First-principles data

compound & symmetry & theory & result \\
\hline
barium aluminum tantalate (Ba$_2$AlTaO$_6$) & Fm-3m & B1WC & volume of the unit cell 494.5 Å³; number of atoms in the cell 40; volume per atom 12.36 Å³ \\
TmCuAs$_2$ & P4/nmm & PBE & volume of the unit cell 147.1 Å³; number of atoms in the cell 8 \\
ZrTiN$_2$ & P4/mmm & r2SCAN & volume of the unit cell (4 atoms) 43.80 Å³; volume per atom 10.95 Å³ \\
CuCo$_2$Ni & I-4m2 & PET-OMat-S (machine-learned potential) & volume of the unit cell (Z = 2) 88.30 Å³ \\
TiTa$_2$Nb$_3$C$_3$ & R3 & r2SCAN+SOC & volume of the unit cell (hexagonal axes) 373.0 Å³; number of atoms in the cell 27; volume per atom 13.82 Å³ \\
HfNbN$_2$ & Cm & PET-MAD-S 1.6 (machine-learned potential) & volume of the unit cell (Z = 6) 270.4 Å³; volume per atom 11.27 Å³ \\
Ta3Nb3As3Sb2P & C2 & r2SCANh & volume of the unit cell (24 atoms) 438.9 Å³ \\
YInSc$_2$Te$_2$ & P4mm & HSE06 & volume of the unit cell 158.9 Å³; number of formula units Z 1 \\